Simulation summary

[r²SCAN+rVV10 and r²SCAN] tungsten molybdenum selenide WMoSe₄ in P3̄m1, no. 164: electron–LO-phonon coupling constant αe = 0.022, polaron binding energy for electrons = 0.76 meV, electron polaron mass = 0.64 mₑ, effective LO phonon energy ħω_LO = 35 meV
[DFT-r2SCAN] SrSc2S4 in Pnma: mean linear expansion coefficient α at 1000 K = 12.2 ppm/°C, mean linear expansion coefficient α at 1300 K = 12.3 ppm/°C
[r²SCAN+rVV10] AgBSe₂ in P1̄, no. 2: bulk modulus = 20 GPa
[r²SCAN+U+rVV10] potassium strontium manganese chloride KSrMnCl₆ in C2/c, no. 15: electric field gradient Vzz at K = -1.39 ×10²¹ V/m², EFG asymmetry parameter η at the K site = 0.14, K quadrupolar coupling constant CQ (absolute value) = 2.02 MHz, highest NQR transition frequency for K = 1.02 MHz, electric field gradient Vzz at Sr = 5.19 ×10²¹ V/m², EFG asymmetry parameter η at the Sr site = 0.05